1. AlGaAs2(100) (P-4m2) [zincblende (110)]/ZnSnP2(110) (I-42d) interface: r2SCAN+rVV10 with dielectric-dependent hybrid r2SCAN band edges (remark: not checked against measurements) valence band offset (AlGaAs2 relative to ZnSnP2) 0.04 eV, conduction band offset (AlGaAs2 relative to ZnSnP2) 0.11 eV
2. ZnCrF5 [C2/c]: HSE06 theoretical E_g^dir 4.75 eV